First-principles data

[r²SCAN+SOC] CuAuSe4 in P21/m, holes (remark: The undoped crystal's own electrons and holes change the coefficient by 10 μV/K or more up to 10¹⁹ per cm³ at 300 K, up to 10²⁰ at 600 K and up to 10²⁰ at 900 K, and the second set's often at heavier doping and lower temperature too. Those values, of which some even have their sign reversed, hang on the gap, and on giving electrons and holes the same relaxation time. r2SCAN usually makes a gap too narrow. HSE06 gives these bands a gap of 0.52 eV): thermopower S with 1e+18 carriers/cm³ at 600 K = -37 μV K⁻¹, thermopower S with 1e+19 carriers/cm³ at 600 K = 46 μV K⁻¹, thermopower S with 1e+20 carriers/cm³ at 600 K = 169 μV K⁻¹, thermopower S with 1e+21 carriers/cm³ at 600 K = 68 μV K⁻¹
[PBEsol+SOC] Hf2Se in P63/mmc: dimensionless electron–phonon coupling (EPC) strength λ = 0.24, partial λ of the lowest three phonon branches relative to λ_tot = 42 %, Tc = 0.00 K, superconducting Tc from anisotropic theory = 0.00 K, Sommerfeld constant γ including the electron-phonon factor (1 + λ) = 3.3 mJ/(K² mol of formula units), electronic density of states N(EF) for both spin directions = 0.38 per eV per atom
[r²SCAN with HSE06 band edges] sinoite (N2OSi2), point defect P_N (remark: further charges may be stable): (+1/0) charge transition level above the VBM = 0.92 eV, (+1/0) charge transition level below the CBM = 5.69 eV, (0/-2) charge transition level above the VBM = 5.79 eV, (0/-2) charge transition level below the CBM = 0.82 eV
[DD-r²SCANH with spin-orbit coupling] rhombohedral LiSScSe in R3m: calculated bandgap energy = 2.32 eV
[r²SCAN+rVV10] 4H-Se2Sn, T = 600 K: phonon frequency below which 50% of the heat is carried = 49 cm⁻¹, phonon frequency below which 90% of the heat is carried = 111 cm⁻¹
[r2SCAN meta-GGA] orthorhombic AgLa2Mg4Pt in Amm2: ΔEf = -0.49 eV/atom
[r²SCAN+rVV10] P4mm BaTiO3 (100) grown on Pm-3m KZnF3 (100): W_sep = 2.05 J/m^2, shortest interatomic distance across the interface = 1.97 Å, interfacial dipole shift = -2.51 eV
[r2SCAN meta-GGA] triclinic Br4CaCl2Li2Mg in P1: ΔEf = -2.08 eV/atom